Computed values

r2SCAN meta-GGA gives BiCu3Se4 (I-42m, tetragonal) a DOS(E_F) (with SOC) of 0.55 per eV per atom.
r2SCAN meta-GGA gives Au7GaAl2 (C2/c, monoclinic) a DOS(E_F) (with SOC) of 0.27 per eV per atom.
r2SCAN meta-GGA predicts that SrMn4Sb12 (Im-3, cubic) has a DOS(E_F) (with SOC) of 0.42 per eV per atom.
r2SCAN meta-GGA predicts that Pd3Au2In3 (P63/mcm) has a DOS(E_F) (with SOC) of 0.41 per eV per atom.
r2SCAN meta-GGA gives Ba2PtCuZn6 (R-3m) a DOS(E_F) (with SOC) of 0.51 per eV per atom.
r2SCAN meta-GGA gives Ba6Bi6O17 (Immm, orthorhombic) a DOS(E_F) (with SOC) of 0.10 per eV per atom.
r2SCAN meta-GGA predicts that CoPt6Cu (P4/mmm, tetragonal) has a DOS(E_F) (with SOC) of 0.77 per eV per atom and a cohesive energy including spin-orbit coupling of 5.05 eV per atom.
r2SCAN meta-GGA gives Li2CrOsO6 (P2_1/c, monoclinic) a DOS(E_F) (with SOC) of 0.22 per eV per atom and a cohesive energy including spin-orbit coupling of 4.93 eV per atom.
r2SCAN meta-GGA predicts that TaV2Pt8 (C2/m, monoclinic) has a DOS(E_F) (with SOC) of 0.71 per eV per atom and a cohesive energy including spin-orbit coupling of 5.85 eV per atom.
r2SCAN meta-GGA gives Hf4SeS (P-6m2, hexagonal) a DOS(E_F) (with SOC) of 0.41 per eV per atom.
r2SCAN+rVV10 gives Bi2InTe4 (R-3m, rhombohedral) a DOS(E_F) (with SOC) of 0.67 per eV per atom.
r2SCAN meta-GGA predicts that Na4Ce3ThS8 (R-3m, rhombohedral) has a DOS(E_F) (with SOC) of 0.54 per eV per atom.
r2SCAN meta-GGA gives BaZn2Sn2 (I4/mmm, tetragonal) a DOS(E_F) (with SOC) of 0.28 per eV per atom.
r2SCAN meta-GGA gives Hf3CoRhCuAl3 (P-6, hexagonal) a DOS(E_F) (with SOC) of 0.23 per eV per atom and a cohesive energy including spin-orbit coupling of 5.37 eV per atom.
r2SCAN meta-GGA predicts that Ti8NbBi2 (C2/m) has a DOS(E_F) (with SOC) of 0.44 per eV per atom.
r2SCAN meta-GGA predicts that YbAl2C2 (P-3m1) has a DOS(E_F) (with SOC) of 0.91 per eV per atom.